Calculated properties

RbVBr$_{3}$ in P6$_{3}$/mmc by WC (remark: not the ground state) → net magnetization 0.60 μB per atom
NaAlP$_{2}$S$_{6}$ in Fdd2 by r2SCAN → net magnetization 0.00 μB per atom
BaCr(PO4)2 in C2/m by r²SCAN+U → net magnetization 0.17 μB per atom
Pt$_{2}$GaCrO$_{8}$ in Cmmm by r2SCAN → net magnetization 0.09 μB per atom
GdMnGe in P4/nmm by r2SCAN → net magnetization 2.63 μB per atom
Ba$_{3}$ScIr$_{2}$O$_{9}$ in P-3m1 by r2SCAN → net magnetization 0.20 μB per atom
Pd$_{2}$NiIn in P4/mmm by WC → net magnetization 0.11 μB per atom
La$_{3}$CuGe in C2/m by r2SCAN → net magnetization 0.25 μB per atom
In$_{2}$PbMnCl$_{6}$ in R-3 by r2SCAN → net magnetization 0.50 μB per atom
LiSr$_{2}$ScB$_{4}$O$_{10}$ in P2$_{1}$/c by r2SCAN → net magnetization 0.00 μB per atom
Hf3Ti4Fe16In in P-43m by r2SCAN → net magnetization 1.20 μB per atom
Cs2Li2RhO4 in Immm, +2% biaxial strain in the (001) plane by PBEsol → net magnetization 0.11 μB per atom